Simulation summary

At the DFT (r2SCAN) level, Ti2GdNaO6 in Pmn2_1 shows an E_hull of 26 meV atom⁻¹, a cohesive energy Ec of 6.44 eV atom⁻¹ and a theoretical density of 5.55 g/cc.